Calculated properties

crystal; symmetry; theory; m.p. calculated with a potential corrected by density functional theory [K]; heat of fusion by a potential corrected by DFT [kJ/mol]; volume change on fusion from a machine-learning potential with DFT corrections [%]
LiLaPd6B; F-43m; PET-MAD corrected by r2SCAN, by thermodynamic integration; 1157; 144.0; 4.1